Computed values

crystal	space group	functional	result
La2O(CN2)2	C2/c	DFT (PBE)	unit cell volume (36 atoms) 508.0 Å³
HfTaSi2	Pmmm	DFT (PBEsol)	unit cell volume 64.69 Å³; number of atoms in the cell 4